First-principles data

formula & space group & method & result \\
\hline
BaLi$_2$SiSTeSe$_2$ & Cm & GGA-PBEsol & unit cell volume (Z = 2) 402.2 Å³ \\
intermetallic CaAuGa & Imm2 & r²SCAN & volume of the conventional unit cell 256.7 Å³; number of atoms in the cell 12 \\
ZnMg$_4$STe$_3$Se & P1 & r²SCAN & volume of the conventional unit cell (10 atoms) 287.1 Å³ \\
NbMoCr$_2$N$_2$ (niobium molybdenum chromium nitride) & P4mm & r²SCAN & unit cell volume 64.98 Å³; number of atoms in the cell 6 \\
Ag$_2$NiV$_2$F$_{14}$ (silver nickel vanadium fluoride) & C2/m & PBE+U & volume of the unit cell (38 atoms) 514.9 Å³ \\
CoNi$_2$Sb$_8$ (cobalt nickel antimonide) & P$\bar{1}$ & BEEF-vdW & conventional cell volume 255.0 Å³; number of atoms in the cell 11; volume per atom 23.18 Å³ \\
Zn$_2$Cd$_2$Se$_3$Te & R3m & SevenNet-0 (machine-learned potential) & unit cell volume (hexagonal axes) 677.6 Å³; number of formula units Z 3 \\
ZrTaC & Pnma & r²SCAN & volume of the unit cell (12 atoms) 184.1 Å³; volume per atom 15.34 Å³ \\
Pt$_3$TlAs (platinum thallium arsenide) & P4mm & r²SCAN & unit-cell volume (Z = 1) 94.55 Å³ \\
ZnO (zinc oxide) & F$\bar{4}$3m & PBEsol0 & cell volume V 92.37 Å³; number of formula units Z 4; volume per atom 11.55 Å³ \\
Sn$_4$Ni$_3$Co$_3$Te$_2$S$_2$ & Cm & DFT-LDA & unit cell volume 460.9 Å³; number of atoms in the cell 28; volume per atom 16.46 Å³ \\
intermetallic Ca$_3$Zn$_8$Al & R3m & r²SCAN & volume of the unit cell (hexagonal axes, Z = 3) 663.1 Å³ \\
InAl & Fd-3m & r²SCAN & conventional cell volume 347.6 Å³; number of formula units Z 8 \\
Cu2O & Pn-3m & rigid-ion Morse (force field) & unit-cell volume (6 atoms) 77.88 Å³; volume per atom 12.98 Å³ \\
Ag$_2$GaAlO$_4$ (silver gallium aluminum oxide) & P2/c & r²SCAN & volume of the unit cell 183.7 Å³; number of atoms in the cell 16 \\
Fe$_5$Si$_2$B & I4/mcm & r²SCAN & volume of the conventional unit cell (32 atoms) 335.7 Å³ \\
TiMnRhGe (titanium manganese rhodium germanide) & F$\bar{4}$3m & HSE & unit cell volume (16 atoms) 208.3 Å³ \\
BiMnCrO5 & Pbam & r²SCAN+U & volume of the conventional unit cell 371.5 Å³; number of atoms in the cell 32 \\
Ni2ZnAs & P21/c & r²SCAN & unit cell volume 212.0 Å³; number of atoms in the cell 16; volume per atom 13.25 Å³ \\
NbCoSi (niobium cobalt silicide) & F$\bar{4}$3m & PET-OMat-S (machine-learned potential) & cell volume V 179.9 Å³; number of formula units Z 4; volume per atom 14.99 Å³ \\
Sn$_4$CGe$_3$ & P$\bar{4}$m2 & AM05 & volume of the unit cell (Z = 1) 201.8 Å³ \\
LuTaO4 & P-4m2 & SevenNet-l3i5 (machine-learned potential) & conventional cell volume 66.97 Å³; number of atoms in the cell 6 \\
BiOF & I4mm & GGA-PBE & unit cell volume (Z = 12) 587.9 Å³; volume per atom 16.33 Å³ \\
TiCl2 & R3m & r²SCAN+D3(BJ) & volume of the conventional unit cell (hexagonal axes) 170.7 Å³; number of formula units Z 3 \\
Hg$_3$Cd$_2$Se$_2$Te$_3$ & Cm & mBEEF & unit cell volume 656.4 Å³; number of atoms in the cell 20 \\
Hg$_4$Cd$_2$S$_5$Se & P3m1 & PET-OMat-S (machine-learned potential) & conventional cell volume 327.9 Å³; number of formula units Z 1; volume per atom 27.32 Å³ \\
wurtzite indium antimonide & - & r²SCAN & unit cell volume (Z = 2) 140.9 Å³; volume per atom 35.21 Å³ \\
intermetallic Ni$_6$HfAl & P$\bar{6}$m2 & GGA-PBEsol & volume of the conventional unit cell (8 atoms) 94.04 Å³ \\
Fr$_2$Zn$_5$(HPO$_4$)$_6$·4H$_2$O & P$\bar{1}$ & r²SCAN & volume of the unit cell (Z = 1) 675.4 Å³; volume per atom 12.28 Å³ \\
PmScSiO5 & P21/c & r²SCAN+rVV10 & cell volume V 386.9 Å³; number of formula units Z 4; volume per atom 12.09 Å³ \\
Co$_3$Zr$_4$As$_6$P$_2$ & P$\bar{4}$m2 & GGA-PBE & unit cell volume (Z = 1) 251.5 Å³ \\
Na5CoO4 & Pbca & r²SCAN+U & unit-cell volume 1082 Å³; number of atoms in the cell 80 \\